According to DFT (r2SCAN), Mg$_4$Ir$_2$GaSi (P$\bar{6}$m2) has a resistivity × MFP, worst axis of 29.1 ×10⁻¹⁶ Ω m².
According to DFT (r2SCAN), HfPd$_2$Si$_2$ (I4/mmm) has a resistivity × MFP, worst axis of 13.5 ×10⁻¹⁶ Ω m².
At the DFT (r2SCAN) level, Rh$_3$Be$_5$ (Cmmm) shows a resistivity × MFP, worst axis of 27.3 ×10⁻¹⁶ Ω m².
According to DFT (r2SCAN), LaFe$_2$Ga$_3$ (Cmcm) has a resistivity × MFP, worst axis of 33.3 ×10⁻¹⁶ Ω m².
According to DFT (r2SCAN), Ti$_5$VZn$_2$ (I4/mmm) has a resistivity × MFP, worst axis of 24.1 ×10⁻¹⁶ Ω m² and a current spin polarization of 29 %.
At the DFT (r2SCAN) level, ScGa2 (Cmmm) shows a resistivity × MFP, worst axis of 17.4 ×10⁻¹⁶ Ω m².
At the DFT (r2SCAN) level, Sc$_3$ZrIn (C2/m) shows a resistivity × MFP, worst axis of 46.1 ×10⁻¹⁶ Ω m² and a current spin polarization of 14 %.
According to DFT (r2SCAN), SrPtAgAl$_5$ (Imm2) has a resistivity × MFP, worst axis of 19.4 ×10⁻¹⁶ Ω m².
According to DFT (r2SCAN), LaMnNiGe$_2$ (I$\bar{4}$m2) has a resistivity × MFP, worst axis of 25.0 ×10⁻¹⁶ Ω m² and a current spin polarization of 80 %.
At the DFT (r2SCAN) level, MgTiNb (P4/nmm) shows a resistivity × MFP, worst axis of 15.3 ×10⁻¹⁶ Ω m².
At the DFT (r2SCAN) level, Tm$_2$Ni$_2$Sn (P4/mbm) shows a resistivity × MFP, worst axis of 19.8 ×10⁻¹⁶ Ω m².
According to DFT (r2SCAN), Sc2AgAl8 (P4/mmm) has a resistivity × MFP, worst axis of 25.6 ×10⁻¹⁶ Ω m².
At the DFT (r2SCAN) level, BaIrAl$_9$ (P6$_3$/mmc) shows a resistivity × MFP, worst axis of 22.9 ×10⁻¹⁶ Ω m².
At the DFT (r2SCAN) level, V$_5$Mo$_4$Ru (P4/mmm) shows a resistivity × MFP, worst axis of 12.3 ×10⁻¹⁶ Ω m².
At the DFT (r2SCAN) level, HfPd$_4$Pt$_4$ (I4/mmm) shows a resistivity × MFP, worst axis of 8.80 ×10⁻¹⁶ Ω m².
According to DFT (r2SCAN), YAg$_2$SnS$_4$ (I$\bar{4}$m2) has a resistivity × MFP, worst axis of 118 ×10⁻¹⁶ Ω m².